First-principles data

GaAs0.75P0.1875Sb0.0625/Ge on Ge(110) by HSE06+SOC → valence-band offset (first layer minus the second layer) -0.559 eV, calculated bandgap of the first layer 1.327 eV, calculated bandgap of the second layer 0.716 eV
Al0.5625Ga0.4375As0.3125Sb0.6875/In0.1875Al0.3125Ga0.5Sb on InAs(001) by HSE06+SOC → valence-band offset (first layer minus the second layer) -0.285 eV, calculated bandgap of the first layer 1.095 eV, calculated bandgap of the second layer 0.923 eV
β-Al0.5In0.25Ga1.25O3/β-Al0.75In0.25GaO3 on β-Ga2O3(001) by a dielectric-dependent hybrid+SOC (remark: this method failed a lab check: barrier for holes) → valence-band offset (first layer minus the second layer) 0.114 eV
LaAlxY1−xO3 (x = 0.25)/PbZrxHf1−xO3 (x = 0.25) on PbZr0.25Hf0.75O3(001) by a dielectric-dependent hybrid+SOC → valence-band offset (first layer minus the second layer) -0.435 eV, calculated bandgap of the first layer 6.599 eV, calculated bandgap of the second layer 3.499 eV